Computed values

Q: What does r2SCAN+rVV10 give for La6SnP2Te3 [C2/m, monoclinic]?
A: The imaginary part of the interband dielectric function at 0.5 eV is 9.3, the imaginary part of the interband dielectric function at 0.75 eV is 5.6, the imaginary part of the interband dielectric function at 1 eV is 5.9, the imaginary part of the interband dielectric function at 1.25 eV is 6.6, the imaginary part of the interband dielectric function at 1.5 eV is 6.4 and the imaginary part of the interband dielectric function at 2 eV is 4.4.